Simulation summary

We ran the bands' velocities (r2SCAN, with PBEsol's spin-orbit correction) on Ta3Mo5 (P4/mmm) (spin-orbit: if heavy) and found that its Drude plasma energy at the r2SCAN level, with any correction for the spin-orbit interaction is 6.47 eV.
We ran the bands' velocities (r2SCAN, with PBEsol's spin-orbit correction) on HfIrAl$_5$ (#123) and found that its Drude plasma energy at the r2SCAN level, with any correction for the spin-orbit interaction is 5.21 eV.